C5H4AgN5O4 in P2_1/c, No. 14 / r2SCAN+rVV10 / hull distance 412 meV/atom / cohesive energy per atom 4.74 eV per atom / ρ 2.54 g/cm3
CdSeCl in P2/m / r2SCAN+rVV10 / hull distance 74 meV/atom / cohesive energy per atom 2.66 eV per atom / ρ 4.63 g/cm3
olivine-type NaYGeO4 / r2SCAN / hull distance 0.0 meV/atom / cohesive energy per atom 5.61 eV per atom / ρ 4.27 g/cm3 [lab value: NaYGeO4 (γ-Ca2SiO4 type, Pna21): density = 4.15 g/cm³ (single crystal, X-ray density, X-ray diffraction)]
MnTaWO6 in P42nm / r2SCAN+U / hull distance 28 meV/atom / ρ 8.16 g/cm3